First-principles data

Ba₂Sr₂MnFeTa₂O₁₂ in No. 12 | r²SCAN | cell volume V (80 atoms): 1070 Å³ | volume per atom: 13.37 Å³
Mg4In3Ga in P4/mmm | r2SCAN+rVV10 | unit cell volume: 171.5 Å³ | number of formula units Z: 1 | volume per atom: 21.44 Å³
Lu₄N₂O₃ in No. 12 | SevenNet-l3i5 (machine-learned potential) | unit cell volume: 263.4 Å³ | number of formula units Z: 2 | volume per atom: 14.64 Å³
Sc₃Si₅ in No. 189 | r²SCAN | cell volume V (8 atoms): 133.6 Å³ | volume per atom: 16.70 Å³